Ga2SiSe (No. 8) by vdW-DF-cx → relative energy vs. I-42d ordering 49.75 meV per atom